r2SCAN+D3(BJ) gives CsRb3Sr2Ca2As4 (Fmm2) (remark: doubtful: it includes the strain energy of another functional's geometry) a ΔH_mix relative to Rb2SrCaAs2 (P-4m2) and Cs2SrCaAs2 (P-4m2) of 1.894 meV/atom.